First-principles data

Compound  Space group  System  observed  Functional  Thermodynamic Grüneisen parameter γth at 300 K  Heat capacity Cp at 300 K [J/(mol K)]  Absolute entropy at 298.15 K [J/(mol K)]
ZnBa  No. 221  -  -  PBEsol  1.105  51.40  106.34
diamond cubic Si  Fd-3m  at 6 GPa  Si (Fd-3m) at ambient pressure: heat capacity = 20 J/(mol K) (at STP); Si (diamond, Fd-3m) at ambient pressure: Grüneisen parameter = 0.44, standard entropy = 18.9 J/(mol K)  PBE  0.223  19.55  19.09
zinc-blende CdS  F-43m  -  CdS (P63mc): Grüneisen parameter = 0.61 (298 K), heat capacity = 47.6 J/(mol K) (300 K), standard entropy = 17 cal/(mol K) (298.16 K)  PBEsol  0.453  46.32  72.48